Computed values

[r2SCAN with HSE06 band edges] O₄PdTi (I4₁md, no. 109), substitutional nitrogen on the oxygen site (N_{O}), Wyckoff position 8b (0, 0.31, 0.99), chemical potentials fixed by the host's decomposition products: energy of defect formation with the Fermi level at the gap centre = 4.01 eV